{"compound": "rubidium silver silicide RbAgSi2", "space_group": "P4/mmm, No. 123", "method": "PBEsol", "direction-averaged hole mass mh (harmonic mean) [m_e]": 0.566, "single-crystal elastic constant C11 [GPa]": 12.38, "single-crystal elastic constant C12 [GPa]": 6.19, "single-crystal elastic constant C13 [GPa]": -0.46, "single-crystal elastic constant C33 [GPa]": 148.8}
{"compound": "B5AlN4P2", "space_group": "R3, No. 146", "system": "+0.5% equibiaxial strain in (0001)", "method": "PBEsol", "direction-averaged hole mass mh (harmonic mean) [m_e]": 0.720, "energy relative to the unstrained structure [meV/atom]": 0.813, "avg. in-plane stress (+ = tension) [GPa]": 2.928}
{"compound": "LuYGe2O7", "space_group": "C2, No. 5", "method": "LMBJ", "remark": "doubtful", "direction-averaged hole mass mh (harmonic mean) [m_e]": 4.934}
{"compound": "lanthanum gallium indium oxide LaGaIn2O6", "space_group": "R-3, No. 148", "method": "PBEsol", "remark": "doubtful", "direction-averaged hole mass mh (harmonic mean) [m_e]": 1.685}
{"compound": "C3H3BrN2O3", "space_group": "P21/m", "system": "-1% biaxial strain in the (001) plane", "method": "LDA", "remark": "doubtful", "direction-averaged hole mass mh (harmonic mean) [m_e]": 2.813}
{"compound": "LaSH", "space_group": "P-6m2, No. 187", "method": "PBEsol", "direction-averaged hole mass mh (harmonic mean) [m_e]": 0.405, "Voigt–Reuss–Hill shear modulus [GPa]": 54.60, "Young's modulus E in the Hill approximation [GPa]": 135.3, "single-crystal elastic constant C11 [GPa]": 171.7, "single-crystal elastic constant C12 [GPa]": 61.51}
{"compound": "KNaSeS", "space_group": "P3m1, No. 156", "method": "r²SCAN", "remark": "doubtful: two programs disagree under PBEsol", "direction-averaged hole mass mh (harmonic mean) [m_e]": 1.273}
{"compound": "yttrium scandium indium nitride Y2Sc2InN5", "space_group": "Immm, No. 71", "method": "PBEsol", "direction-averaged hole mass mh (harmonic mean) [m_e]": 0.425, "Voigt–Reuss–Hill shear modulus [GPa]": 123.3, "Young's modulus E in the Hill approximation [GPa]": 302.3, "polycrystalline Poisson's ratio ν (Hill average)": 0.226, "longitudinal wave velocity of the polycrystalline aggregate [km s⁻¹]": 7.690}
{"compound": "ZnCd3STe3", "space_group": "P3m1, No. 156", "method": "r2SCAN+SOC", "direction-averaged hole mass mh (harmonic mean) [m_e]": 0.198}
{"compound": "PbBrCl", "space_group": "Cmmm, No. 65", "system": "lattice parameters set to CaBrCl values", "method": "rev-vdW-DF2", "direction-averaged hole mass mh (harmonic mean) [m_e]": 0.760}
{"compound": "cesium gold arsenide Cs2AuAs", "space_group": "Cmcm, No. 63", "system": "lattice parameters set to Cs2AuSb values", "method": "TASK", "direction-averaged hole mass mh (harmonic mean) [m_e]": 1.393}
{"compound": "Sr2CaSbCl3", "space_group": "P4/mmm", "method": "PBEsol", "direction-averaged hole mass mh (harmonic mean) [m_e]": 0.317, "Voigt–Reuss–Hill shear modulus [GPa]": 19.82, "Young's modulus E in the Hill approximation [GPa]": 49.15, "single-crystal elastic constant C11 [GPa]": 71.97, "single-crystal elastic constant C12 [GPa]": 7.54, "single-crystal elastic constant C13 [GPa]": 8.98}
{"compound": "magnesium mercury sulfide Mg3HgS4", "space_group": "Cmmm, No. 65", "method": "rMGGAC", "remark": "doubtful", "direction-averaged hole mass mh (harmonic mean) [m_e]": 0.520}
{"compound": "lithium zinc phosphide LiZnP", "space_group": "P63mc, No. 186", "method": "optPBE-vdW", "direction-averaged hole mass mh (harmonic mean) [m_e]": 0.230}
{"compound": "TlNO2", "space_group": "P3121, No. 152", "system": "+1.2% equibiaxial strain in (0001)", "method": "HSE06", "remark": "doubtful", "direction-averaged hole mass mh (harmonic mean) [m_e]": 1.817}
{"compound": "rubidium potassium silver antimonide Rb2KAg3Sb2", "space_group": "R-3m, No. 166", "system": "-1% equibiaxial strain in (10-10)", "method": "r²SCAN", "remark": "doubtful", "direction-averaged hole mass mh (harmonic mean) [m_e]": 0.662}
{"compound": "NaCsTeSe", "space_group": "P3m1, No. 156", "method": "rSCAN", "direction-averaged hole mass mh (harmonic mean) [m_e]": 1.554}
{"compound": "potassium lithium gallium fluoride K2LiGaF6", "space_group": "Fm-3m, No. 225", "method": "vdW-DF3-opt2", "remark": "doubtful", "direction-averaged hole mass mh (harmonic mean) [m_e]": 2.642}
{"compound": "cesium silver selenide CsAgSe", "space_group": "P63/mmc, No. 194", "method": "r²SCAN", "direction-averaged hole mass mh (harmonic mean) [m_e]": 0.195}
{"compound": "Bi2Se2S", "space_group": "R3m, No. 160", "method": "TASK", "direction-averaged hole mass mh (harmonic mean) [m_e]": 0.311}
{"compound": "hafnium zirconium tin oxide HfZr2SnO8", "space_group": "P-42m, No. 111", "method": "TM", "remark": "doubtful", "direction-averaged hole mass mh (harmonic mean) [m_e]": 1.973}
{"compound": "GaK2O2F", "space_group": "P-3m1, No. 164", "method": "r²SCAN", "remark": "doubtful", "direction-averaged hole mass mh (harmonic mean) [m_e]": 2.382}
{"compound": "Nb2TaS6H3", "space_group": "Cm, No. 8", "method": "r2SCAN+D3(BJ)+SOC", "direction-averaged hole mass mh (harmonic mean) [m_e]": 0.883}
{"compound": "ZrMgNa2SeS3", "space_group": "P1, No. 1", "method": "r²SCAN", "direction-averaged hole mass mh (harmonic mean) [m_e]": 0.644, "energy relative to the Pm ordering [meV/atom]": -4.127}